Calculated properties

With hybrid DFT (HSE06), we obtain for Sn3CuPt3Hf3CaSb (R3m) (temperature: 300) a BTE-predicted c-direction phonon thermal conductivity κph at 300 K in HSE06 of 2.75 W m-1 K-1.